| formula | space group | functional | remark | result |
|---|---|---|---|---|
| Zn$_{3}$CaO$_{4}$ | Amm2 | r²SCAN with spin–orbit coupling | - | undoped Seebeck coefficient (a, 900 K) -700 μV/K; undoped Seebeck coefficient (b, 900 K) -829 μV/K; undoped Seebeck coefficient (c, 900 K) -783 μV/K |
| SnZnSr | P6$_{3}$/mmc | r²SCAN with spin–orbit coupling | The undoped crystal's own electrons and holes change the coefficient by 10 μV/K or more up to 10²⁰ per cm³ at 300 K, up to 10²⁰ at 600 K and up to 10²⁰ at 900 K, and the second set's often at heavier doping and lower temperature too. Those values, of which some even have their sign reversed, hang on the overlap, and on giving electrons and holes the same relaxation time. r2SCAN can close a real gap. HSE06 gives these bands no gap | undoped Seebeck coefficient (300 K) -21 μV/K; undoped Seebeck coefficient (600 K) -22 μV/K; undoped Seebeck coefficient (900 K) -20 μV/K |
| GeS | P21/m | r²SCAN with spin–orbit coupling | The undoped crystal's own electrons and holes change the coefficient by 10 μV/K or more up to 10¹⁹ per cm³ at 600 K and up to 10¹⁹ at 900 K, and the second set's often at heavier doping and lower temperature too. Those values hang on the gap, and on giving electrons and holes the same relaxation time. r2SCAN usually makes a gap too narrow. HSE06 gives these bands a gap of 0.47 eV | undoped Seebeck coefficient (300 K) 8 μV/K; undoped Seebeck coefficient (600 K) 1 μV/K; undoped Seebeck coefficient (900 K) -3 μV/K |
| wurtzite InN | P6$_{3}$mc | HSE06 with spin–orbit coupling | - | undoped Seebeck coefficient (a, 600 K) -465 μV/K; undoped Seebeck coefficient (a, 900 K) -296 μV/K; undoped Seebeck coefficient (c, 600 K) -475 μV/K; undoped Seebeck coefficient (c, 900 K) -304 μV/K |
| Ba4RhSbO8 | Cmmm | r²SCAN with spin–orbit coupling | The undoped crystal's own electrons and holes change the coefficient by 10 μV/K or more up to 10¹⁹ per cm³ at 600 K and up to 10²⁰ at 900 K, and the second set's often at heavier doping and lower temperature too. Those values, of which some even have their sign reversed, hang on the gap, and on giving electrons and holes the same relaxation time. r2SCAN usually makes a gap too narrow. HSE06 gives these bands a gap of 1.84 eV | undoped Seebeck coefficient (a, 300 K) -607 μV/K; undoped Seebeck coefficient (a, 600 K) -388 μV/K; undoped Seebeck coefficient (a, 900 K) -304 μV/K; undoped Seebeck coefficient (b, 300 K) 956 μV/K; undoped Seebeck coefficient (b, 600 K) 567 μV/K; undoped Seebeck coefficient (b, 900 K) 417 μV/K |
| Bi$_{2}$CaO$_{4}$ | Imma | HSE06 with spin–orbit coupling | - | undoped Seebeck coefficient (a, 900 K) 188 μV/K; undoped Seebeck coefficient (c, 900 K) -883 μV/K |
| LaPS | Pnma | r²SCAN with spin–orbit coupling | The undoped crystal's own electrons and holes change the coefficient by 10 μV/K or more up to 10¹⁹ per cm³ at 600 K and up to 10²⁰ at 900 K, and the second set's often at heavier doping and lower temperature too. Those values, of which some even have their sign reversed, hang on the gap, and on giving electrons and holes the same relaxation time. r2SCAN usually makes a gap too narrow. HSE06 gives these bands a gap of 0.73 eV | undoped Seebeck coefficient (300 K) -611 μV/K; undoped Seebeck coefficient (600 K) -328 μV/K; undoped Seebeck coefficient (900 K) -246 μV/K |
| CoAuSe2 | R-3m | r²SCAN with spin–orbit coupling | The undoped crystal's own electrons and holes change the coefficient by 10 μV/K or more up to 10²⁰ per cm³ at 300 K, up to 10²⁰ at 600 K and up to 10²¹ at 900 K, and the second set's often at heavier doping and lower temperature too. Those values, of which some even have their sign reversed, hang on the overlap, and on giving electrons and holes the same relaxation time. r2SCAN can close a real gap. HSE06 gives these bands a gap of 0.36 eV | undoped Seebeck coefficient (300 K) -67 μV/K; undoped Seebeck coefficient (600 K) -87 μV/K; undoped Seebeck coefficient (900 K) -95 μV/K |
| TlMgY | P$\bar{6}$2m | HSE06 with spin–orbit coupling | - | undoped Seebeck coefficient (300 K) -26 μV/K; undoped Seebeck coefficient (600 K) -35 μV/K; undoped Seebeck coefficient (900 K) -31 μV/K |
| SrNiC2 | Amm2 | HSE06 with spin–orbit coupling | - | undoped Seebeck coefficient (300 K) 85 μV/K; undoped Seebeck coefficient (600 K) 32 μV/K; undoped Seebeck coefficient (900 K) 16 μV/K |
| SbS$_{2}$ | C2/m | r²SCAN with spin–orbit coupling | The undoped crystal's own electrons and holes change the coefficient by 10 μV/K or more up to 10¹⁹ per cm³ at 900 K, and the second set's often at heavier doping and lower temperature too. Those values hang on the gap, and on giving electrons and holes the same relaxation time. r2SCAN usually makes a gap too narrow. HSE06 gives these bands a gap of 1.34 eV | undoped Seebeck coefficient (best conducting, 600 K) -505 μV/K; undoped Seebeck coefficient (best conducting, 900 K) -373 μV/K; undoped Seebeck coefficient (second, 600 K) 3 μV/K; undoped Seebeck coefficient (second, 900 K) 30 μV/K; undoped Seebeck coefficient (third, 600 K) 66 μV/K; undoped Seebeck coefficient (third, 900 K) 37 μV/K |
| Ba$_{3}$BO$_{3}$As | P6$_{3}$/mmc | r²SCAN with spin–orbit coupling | - | undoped Seebeck coefficient (a, 900 K) -493 μV/K |
| SnCuAsS$_{4}$ | Imma | r²SCAN with spin–orbit coupling | The undoped crystal's own electrons and holes change the coefficient by 10 μV/K or more up to 10¹⁸ per cm³ at 300 K, up to 10¹⁹ at 600 K and up to 10²⁰ at 900 K, and the second set's often at heavier doping and lower temperature too. Those values, of which some even have their sign reversed, hang on the gap, and on giving electrons and holes the same relaxation time. r2SCAN usually makes a gap too narrow. HSE06 gives these bands a gap of 0.66 eV | undoped Seebeck coefficient (c, 300 K) -412 μV/K; undoped Seebeck coefficient (c, 600 K) -253 μV/K; undoped Seebeck coefficient (c, 900 K) -190 μV/K |
| TiCu$_{2}$Ag$_{2}$S$_{4}$ | I$\bar{4}$2m | r²SCAN with spin–orbit coupling | - | undoped Seebeck coefficient (900 K) 193 μV/K |
| NiNbTe$_{5}$ | Cmcm | HSE06 with spin–orbit coupling | - | undoped Seebeck coefficient (a, 300 K) 4 μV/K; undoped Seebeck coefficient (a, 600 K) 6 μV/K; undoped Seebeck coefficient (a, 900 K) 9 μV/K; undoped Seebeck coefficient (b, 300 K) 17 μV/K; undoped Seebeck coefficient (b, 600 K) 25 μV/K; undoped Seebeck coefficient (b, 900 K) 31 μV/K |
| Rb$_{2}$SiAs$_{2}$ | Ibam | r²SCAN with spin–orbit coupling | - | undoped Seebeck coefficient (900 K) -116 μV/K |
| Ga$_{5}$P$_{3}$Se$_{3}$ | Pmm2 | HSE06 with spin–orbit coupling | - | undoped Seebeck coefficient (a, 900 K) -246 μV/K; undoped Seebeck coefficient (b, 900 K) -1068 μV/K; undoped Seebeck coefficient (c, 900 K) -767 μV/K |
| AgYSrSe$_{3}$ | Cmcm | r²SCAN with spin–orbit coupling | - | undoped Seebeck coefficient (a, 900 K) -370 μV/K; undoped Seebeck coefficient (b, 900 K) -172 μV/K; undoped Seebeck coefficient (c, 900 K) 395 μV/K |
| orthorhombic SnCa$_{2}$ | - | HSE06 with spin–orbit coupling | - | undoped Seebeck coefficient (a, 300 K) 506 μV/K; undoped Seebeck coefficient (a, 600 K) 263 μV/K; undoped Seebeck coefficient (a, 900 K) 173 μV/K; undoped Seebeck coefficient (b, 300 K) -657 μV/K; undoped Seebeck coefficient (b, 600 K) -401 μV/K; undoped Seebeck coefficient (b, 900 K) -313 μV/K |
| Os$_{3}$MgB$_{4}$ | Cmcm | r²SCAN with spin–orbit coupling | The undoped crystal's own electrons and holes change the coefficient by 10 μV/K or more up to 10²¹ per cm³ at 300 K, up to 10²¹ at 600 K and up to 10²¹ at 900 K, and the second set's often at heavier doping and lower temperature too. Those values, of which some even have their sign reversed, hang on the overlap, and on giving electrons and holes the same relaxation time. r2SCAN can close a real gap. HSE06 gives these bands no gap | undoped Seebeck coefficient (a, 300 K) -3 μV/K; undoped Seebeck coefficient (a, 600 K) -6 μV/K; undoped Seebeck coefficient (a, 900 K) -9 μV/K; undoped Seebeck coefficient (b, 300 K) 13 μV/K; undoped Seebeck coefficient (b, 600 K) 20 μV/K |
| Bi$_{4}$Te$_{3}$Se$_{3}$ | Cm | r²SCAN with spin–orbit coupling | The undoped crystal's own electrons and holes change the coefficient by 10 μV/K or more up to 10¹⁸ per cm³ at 300 K, up to 10¹⁹ at 600 K and up to 10²⁰ at 900 K, and the second set's often at heavier doping and lower temperature too. Those values, of which some even have their sign reversed, hang on the gap, and on giving electrons and holes the same relaxation time. r2SCAN usually makes a gap too narrow. HSE06 gives these bands a gap of 0.21 eV | undoped Seebeck coefficient (third, 300 K) 273 μV/K; undoped Seebeck coefficient (third, 600 K) 270 μV/K; undoped Seebeck coefficient (third, 900 K) 236 μV/K |
| tetragonal Ru$_{2}$Si$_{3}$ | P$\bar{4}$c2 | r²SCAN with spin–orbit coupling | The undoped crystal's own electrons and holes change the coefficient by 10 μV/K or more up to 10¹⁸ per cm³ at 600 K and up to 10¹⁹ at 900 K, and the second set's often at heavier doping and lower temperature too. Those values hang on the gap, and on giving electrons and holes the same relaxation time. HSE06 gives these bands a gap of 0.87 eV | undoped Seebeck coefficient (300 K) 487 μV/K; undoped Seebeck coefficient (600 K) 232 μV/K; undoped Seebeck coefficient (900 K) 126 μV/K |
| SnBe$_{2}$SiAs$_{4}$ | I$\bar{4}$ | HSE06 with spin–orbit coupling | - | undoped Seebeck coefficient (900 K) 48 μV/K |
| spinel SnInCuS$_{4}$ | Imma | r²SCAN with spin–orbit coupling | The undoped crystal's own electrons and holes change the coefficient by 10 μV/K or more up to 10¹⁸ per cm³ at 600 K and up to 10¹⁹ at 900 K, and the second set's often at heavier doping and lower temperature too. Those values, of which some even have their sign reversed, hang on the gap, and on giving electrons and holes the same relaxation time. r2SCAN usually makes a gap too narrow. HSE06 gives these bands a gap of 1.32 eV | undoped Seebeck coefficient (a, 600 K) -256 μV/K; undoped Seebeck coefficient (a, 900 K) -226 μV/K; undoped Seebeck coefficient (b, 600 K) -287 μV/K; undoped Seebeck coefficient (b, 900 K) -243 μV/K; undoped Seebeck coefficient (c, 600 K) -369 μV/K; undoped Seebeck coefficient (c, 900 K) -283 μV/K |